Computed values

* MgMnCo4 in F-43m: r2SCAN shear modulus μ 56 GPa, Young's modulus 149 GPa
* RbK3(TeO3)2 in P321: r2SCAN+SOC energy separation of the spin-split valence bands 0.00 meV, magnitude of the conduction-band spin splitting 0.00 meV
* SrMg2Al2N4 in Cm: r2SCAN elastic tensor component C44 87.2 GPa, elastic tensor component C55 113 GPa, elastic tensor component C66 91.6 GPa, elastic tensor component C15 0.7 GPa, elastic tensor component C25 -1.8 GPa, elastic tensor component C35 0.4 GPa
* SrY1.5In0.5O4 in Pnma, random solid solution: r2SCAN average In–O nearest-neighbor distance 2.23 Å, average Y–O nearest-neighbor distance 2.28 Å
* Y4HfPd15 in P4/mmm: r2SCAN reflectance at 450 nm 61 %, reflectance at 550 nm 53 %, reflectance at 633 nm 49 %, reflectance at 650 nm 49 %
* ZrNbMoIr in F-43m, neutral Mo vacancy, 32-atom cell: PBEsol DOS within ~0.4 eV of EF 0.503 states/eV per atom
* Na2PaIrO6 in C2/m: r2SCAN electronic density of states at the Fermi level N(EF) 0.29 per eV per atom
* Ta3Ru in Fm-3m: r2SCAN magnetic moment 0.00 μB per atom
* Y2GeSe in I41/amd: r2SCAN+rVV10 reflectance at 450 nm 35 %, reflectance at 550 nm 34 %, reflectance at 633 nm 37 %, reflectance at 650 nm 38 %
* HgICl2 in P-1: r2SCAN+rVV10 average volume per atom 35.8 Å3/atom
* rocksalt terbium bismuthide, p-type carriers: HSE06 peak thermoelectric power factor per relaxation time at room temperature 0.17 ×10¹⁰ W/(m K² s), peak thermoelectric power factor per relaxation time at 600 K 0.79 ×10¹⁰ W/(m K² s), peak thermoelectric power factor per relaxation time at 900 K 1.8 ×10¹⁰ W/(m K² s)
* triclinic NaTiSi2O6: r2SCAN+U and HSE06 high-frequency dielectric constant ε∞ 2.99, ε0 − ε∞ 5.15, index of refraction (n) 1.73, birefringence δ 0.034, below-bandgap Fresnel reflectance 0.071, electronic polarizability 10.5 Å³ per formula unit